Computed values

PBEsol gives Sr$_2$Ca [I4/mmm, no. 139] a cell volume V of 287.4 Å³, a number of formula units Z of 2 and a volume per atom of 47.90 Å³.

rVV10 predicts that NaCl-type zirconium monoarsenide has a cell volume V (8 atoms) of 167.8 Å³ and a volume per atom of 20.97 Å³.